Mg2HgS3 (Cm, monoclinic) by r2SCAN+D4 → cell volume 282.2 Å³, number of atoms in the cell 12, volume per atom 23.52 Å³
GaSi2 (C2/c) by r²SCAN → cell volume V (144 atoms) 2909 Å³